We ran DFT (r2SCAN) on K3Tb(PO4)2 (P-3m1) and found that its volume of the unit cell (14 atoms) is 210.7 Å³ and its volume per atom is 15.05 Å³.
We ran r2SCAN+rVV10 on YCCl (C2/m) and found that its volume of the unit cell is 236.9 Å³ and its number of formula units Z is 4.
We ran DFT (r2SCAN) on Zr4C3As (P63/mmc) and found that its volume of the unit cell is 235.8 Å³ and its number of atoms in the cell is 16.
When PaInSr2O6 (P21/c, no. 14) is calculated with DFT (r2SCAN), the volume of the unit cell (Z = 2) is 298.6 Å³ and the volume per atom is 14.93 Å³.
When V2MnO4 (Fd-3m, no. 227) is calculated with SCAN, the volume of the unit cell is 605.9 Å³ and the number of formula units Z is 8.
We ran hybrid DFT (HSE06) on Ag5Sn (R32) and found that its volume of the unit cell (hexagonal axes) is 334.6 Å³ and its number of atoms in the cell is 18.
When strontium fluoride chloride (I41md, no. 109) is calculated with DFT (r2SCAN), the volume of the unit cell (Z = 4) is 249.6 Å³ and the volume per atom is 20.80 Å³.
We ran r2SCAN+rVV10 on Pb2Rb2CsBr7 (C2/m, no. 12) and found that its volume of the unit cell is 986.2 Å³ and its number of atoms in the cell is 24.
We ran DFT (r2SCAN) on NbSiC2 (P3m1, no. 156) and found that its volume of the unit cell is 146.5 Å³ and its number of formula units Z is 3.
When SrCdF4 (Cmc21) is calculated with DFT (PBEsol), the volume of the unit cell (Z = 4) is 378.8 Å³.
We ran PET-OMat-S (machine-learned potential) on FeRh3Al2 (P4/mmm) and found that its volume of the unit cell is 81.19 Å³, its number of atoms in the cell is 6 and its volume per atom is 13.53 Å³.
When AgAuCa2 (P4/mmm, no. 123) is calculated with MACE-MPA-0 (machine-learned potential), the volume of the unit cell is 99.49 Å³ and the number of formula units Z is 1.
We ran r2SCAN+rVV10 on HoGaO3 (Pnma) and found that its volume of the unit cell (Z = 4) is 215.0 Å³.
We ran r2SCAN+rVV10 on RuCu2S3 (C2/m, no. 12) and found that its volume of the unit cell is 377.8 Å³ and its number of atoms in the cell is 24.
When W2S3Se (Cm, no. 8) is calculated with PBE+D3(BJ), the volume of the unit cell is 216.3 Å³, the number of atoms in the cell is 12 and the volume per atom is 18.02 Å³.
We ran PET-MAD (a learned potential that was trained on r2SCAN), at its own relaxed structure and not DFT's on zinc monoselenide and found that its volume of the unit cell (8 atoms) is 181.9 Å³.
When Mn6Si (R-3m) is calculated with DFT (PBEsol), the volume of the unit cell (hexagonal axes, Z = 3) is 224.1 Å³.
When Mg3Cd (Fm-3m) is calculated with DFT (PBEsol), the volume of the unit cell (16 atoms) is 340.5 Å³.
When TiHfZn2O6 (R3, no. 146) is calculated with N12, the volume of the unit cell (hexagonal axes) is 319.7 Å³ and the number of formula units Z is 3.
We ran DFT (PBEsol) on Au2Pt3Ag (C2, no. 5) and found that its volume of the unit cell is 190.5 Å³ and its number of formula units Z is 2.
When CoLaGe (Pnma, no. 62) is calculated with DFT (r2SCAN), the volume of the unit cell (Z = 4) is 236.0 Å³ and the volume per atom is 19.67 Å³.
We ran DFT (PBE) on Pr2Pt3Ni6 (R-3c) and found that its volume of the unit cell (hexagonal axes) is 1086 Å³ and its number of formula units Z is 6.
When Hg2CdS3 (C2, no. 5) is calculated with PET-OMAD-S+D3(BJ) (machine-learned potential), the volume of the unit cell (Z = 2) is 255.8 Å³.
We ran DFT (r2SCAN) on Al4CoGdSi2 (P4/mmm, no. 123) and found that its volume of the unit cell (8 atoms) is 133.8 Å³.